When In4NPAs2 (P-4m2, no. 115) is calculated with DFT (r2SCAN), the unit-cell volume is 192.2 Å³, the number of formula units Z is 1 and the volume per atom is 24.03 Å³.

When Pt5CoAl4 (P4/mmm) is calculated with DFT-PBEsol, the unit-cell volume (10 atoms) is 139.8 Å³.